Task: estimate the r2SCAN+rVV10 result for TaMoS4 in Cmm2.
Answer: ionisation energy I of the free-standing layer 6.24 eV, monolayer electron affinity 6.00 eV, single-layer thickness (outermost atoms, center to center) 3.12 Å, d_interlayer (bulk) 6.18 Å and minimum interlayer atom–atom distance 3.46 Å